First-principles data

Crystal & Symmetry & System & Theory & Remark & Result \\
\hline
monoclinic Ca₂Pd₂Bi₃ & C2/m, monoclinic & - & r²SCAN+rVV10 & - & calcium 3d density of states at the Fermi energy per eV per calcium atom 0.37; palladium 4d density of states at the Fermi energy per eV per palladium atom 0.20; bismuth 6s density of states at the Fermi energy per eV per bismuth atom 0.047; bismuth 6p density of states at the Fermi energy per eV per bismuth atom 0.44 \\
orthorhombic Mg₈B₅N₁₀I & Imma, orthorhombic & substitutional C on the N site, Wyckoff position 16j (0.14, 0.12, 0.1) & r²SCAN with HSE06 band edges & - & zero-phonon energy for hole capture at a centre of charge -1 2.09 eV; Franck–Condon shift for hole capture at charge -1 0.69 eV; average phonon energy ⟨ħω⟩ for hole trapping at a defect of charge -1 89 meV; Huang–Rhys factor S (lower bound, hole capture, q = -1) 7.8; classical activation energy for non-radiative capture of a hole by the defect with charge -1 0.71 eV; photoluminescence peak energy for radiative recombination of a valence-band hole with the defect in charge state -1 1.40 eV \\
monoclinic KTi₄O₄N₂ & P2₁/m, monoclinic & - & r²SCAN & - & ρ 3.96 g/cm3; decomposition energy (negative if stable) 2 meV atom⁻¹; crystal binding energy relative to isolated atoms 6.30 eV/atom; density of states at the Fermi energy 0.44 per eV per atom \\
tetragonal BaAuZn₂Ge & I4mm, tetragonal & substitutional Cd on the Au site, 1/5 substitution & HSE & - & electronic DOS in a window of about ±0.4 eV centered on the Fermi energy 0.316 states/eV per atom \\
cubic LiAu₃ZrTe₄ & P-43m, cubic & - & r²SCAN+rVV10 & - & electron density-of-states effective mass 0.19 m₀; electron effective density of states (Nc) at 300 K 2e+18 cm⁻³; energy separation between the two lowest conduction bands 0.57 eV; effective mass of a hole (m*_h) 0.68 m₀; m*_DOS,h 2.1 m₀; valence band effective density of states N_v at 300 K 7.7e+19 cm⁻³ \\
monoclinic KCoTiSe₃ & P2₁/m, monoclinic & - & r²SCAN shifted to the HSE06 gap & - & refractive index at 589 nm for light polarized at 5° to a 2.76; n (λ = 589 nm, E nearly ⊥ ab) 3.43; RI at 589 nm (along b) 3.26 \\
monoclinic Ac₅Sn₂O₁₂ & C2/m, monoclinic & - & r²SCAN & - & average Ac Bader charge 2.29 e; average Sn Bader charge 2.50 e; average O Bader charge -1.37 e \\
monoclinic La₂TiVS₆ & P2₁/c, monoclinic & - & r²SCAN and PBEsol+U & - & band center of the strongest IR absorption 176 cm^-1; maximum IR mode intensity 1320 km/mol; total IR intensity 10254 km/mol; maximum polar-mode LO frequency ω_LO 372 cm^-1 \\
tetragonal BaLa₂Ta₂N₆ & I4/mmm, tetragonal & - & r²SCAN & - & σ_abs/V for a small spherical nanoparticle in water at λ = 400–700 nm 5.0 μm²/μm³; σ_abs/V for a small spherical nanoparticle in water at λ = 700–1350 nm 2.0 μm²/μm³ \\
rhombohedral MgAs₂Te₄ & R-3m, rhombohedral & - & r²SCAN+rVV10 & - & average Mg Bader charge 1.62 e; average As Bader charge 0.26 e; average Te Bader charge -0.53 e \\
rhombohedral Sc₂TiVO₆ & R3, rhombohedral & - & r²SCAN+U & - & energy above the hull (EAH) 31 meV atom⁻¹; ρ 4.28 g/cm3 \\
β-LiAsSe₂ & - & Li monovacancy & HSE & further charges may be stable & (0/+) CTL above the VBM 0.22 eV; (0/+) CTL below the CBM 1.07 eV; (-/0) CTL above the VBM 0.31 eV; (-/0) CTL below the CBM 0.98 eV \\